Computed values

Within r2SCAN meta-GGA, the 57Fe Mössbauer resonance in V2Fe3Ge2 (R3m, rhombohedral) is found to have a mean isomer shift δ (vs. α-Fe) of 0.04 mm/s.
The 57Fe Mössbauer resonance in C17H8Fe2O5 (P-1, triclinic) was studied in r2SCAN+rVV10, where its mean isomer shift δ (vs. α-Fe) equals -0.03 mm/s.